DFT results

- orthorhombic NiTh4Ge8 (Pmm2): r2SCAN meta-GGA energy of formation -0.69 eV/atom
- cubic RuSmBa2O6 (Fm-3m): r2SCAN meta-GGA energy of formation -2.69 eV/atom
- rhombohedral PdBa4O6 (R-3c): r2SCAN meta-GGA energy of formation -2.32 eV/atom
- monoclinic Ga3BN2As2 (Pm): RPA@r2SCAN energy of formation -0.27 eV/atom